{"compound": "NiRbPS4", "space_group": "I4/mcm, no. 140", "method": "r2SCAN+rVV10", "electrons per atom (filled shells, Rb 4p)": 6.0, "band centre from the valence band top (filled shells, Rb 4p) [eV]": -10.69, "electrons per atom (filled shells, Ni 3d)": 8.8, "band centre from the valence band top (filled shells, Ni 3d) [eV]": -1.13, "electrons per atom (filled shells, P 3p)": 2.8, "electrons per atom (filled shells, S 3p)": 4.6}
{"compound": "InPtRh2B", "space_group": "P4/mmm, no. 123", "method": "DFT (r2SCAN)", "electrons per atom (filled shells, Rh 4d)": 8.3, "band centre from the Fermi level (filled shells, Rh 4d) [eV]": -2.65, "electrons per atom (filled shells, Pt 5d)": 8.9, "band centre from the Fermi level (filled shells, Pt 5d) [eV]": -4.00, "electrons per atom (filled shells, In 5s)": 1.1, "band centre from the Fermi level (filled shells, In 5s) [eV]": -6.68}
{"compound": "BiMnMg14", "space_group": "P-6m2, no. 187", "method": "DFT (r2SCAN)", "electrons per atom (filled shells, Mn 3d)": 5.6, "band centre from the Fermi level (filled shells, Mn 3d) [eV]": -3.52, "electrons per atom (filled shells, Bi 6s)": 2.0, "band centre from the Fermi level (filled shells, Bi 6s) [eV]": -11.50, "electrons per atom (filled shells, Bi 6p)": 4.7, "band centre from the Fermi level (filled shells, Bi 6p) [eV]": -3.38}
{"compound": "NiRhSb6", "space_group": "C2/m", "method": "r2SCAN+rVV10", "electrons per atom (filled shells, Ni 3d)": 8.9, "band centre from the Fermi level (filled shells, Ni 3d) [eV]": -2.80, "electrons per atom (filled shells, Rh 4d)": 8.4, "band centre from the Fermi level (filled shells, Rh 4d) [eV]": -3.38, "electrons per atom (filled shells, Sb 5s)": 1.7, "band centre from the Fermi level (filled shells, Sb 5s) [eV]": -9.79}